Computed values

DFT (r2SCAN) run on Ca2Ni3RhGe4 [P-4m2] finished: bare plasma frequency ωpl = 4.28 eV, RMS Fermi velocity = 5.23 ×10⁵ m/s, ρ0λ product = 14.7 ×10⁻¹⁶ Ω m², ħω_p,min = 2.77 eV, Drude plasma energy (maximum over directions) = 4.86 eV, figure of merit ρλ along the optimal transport axis = 11.3 ×10⁻¹⁶ Ω m²
r2SCAN+rVV10 run on C₁₅H₁₀ClFO₃S [P1̄] finished: energy above hull (E_hull) = 278 meV/atom, cohesion energy = 5.15 eV/atom, calculated density = 1.68 g/cm³
r2SCAN+rVV10 run on Ag₄S₈ScY₃ [R3̄m] finished: density of states effective mass for electrons = 2.1 m_e, conduction band effective density of states Nc at 300 K = 7.5e+19 cm^-3, energy separation between the two lowest conduction bands = 0.00 eV, mh* = 0.71 m_e, density-of-states mass md* for holes = 2.7 m_e, hole effective density of states (Nv) at 300 K = 1.1e+20 cm^-3
SevenNet-l3i5 (machine-learned potential) run on Ag₂AsNbO₆ [P1̄] finished: atomic volume = 15.3 Å³ per atom